Simulation summary

## tetragonal CaTa2O6 in P4/mmm
MACE-MPA-0 (machine-learned potential) results
unit-cell volume: 124.1 Å³
number of atoms in the cell: 9

## trigonal K2Hg7 in P-3m1
r²SCAN+rVV10 results
unit cell volume (9 atoms): 252.0 Å³
volume per atom: 28.00 Å³

## rhombohedral TiVCN in R3m
PW91 results
unit cell volume (hexagonal axes, Z = 3): 113.0 Å³

## LaCuS2 in R-3m
SevenNet-l3i5 (machine-learned potential) results
cell volume (hexagonal axes): 355.3 Å³
number of atoms in the cell: 12

## tetragonal ScTiCu4In2 in P4/mmm
HSE06 results
volume of the conventional unit cell (Z = 1): 125.6 Å³
volume per atom: 15.70 Å³

## monoclinic CdPb2O2Cl2 in C2/m
rev-vdW-DF2 results
volume of the unit cell: 306.0 Å³
number of atoms in the cell: 14
volume per atom: 21.86 Å³

## Nb5Te in Cmmm
r2SCAN results
conventional cell volume (Z = 2): 222.0 Å³

## rhombohedral Sc8C3S5 in R-3m
r2SCAN results
cell volume (hexagonal axes, 48 atoms): 760.3 Å³